Calculated properties

compound  symmetry  system  theory  result
Ca2Au3  Cmcm  -  r2SCAN  width of hyperbolic range 0.13 eV; mean interband ε2 from 800 to 2500 nm 20
CoAlO3  R-3, no. 148  at T = 300 K  r²SCAN+U  lattice thermal conductivity (a) 44 W/(m K); lattice thermal conductivity (b) 44 W/(m K); lattice thermal conductivity (c) 42 W/(m K)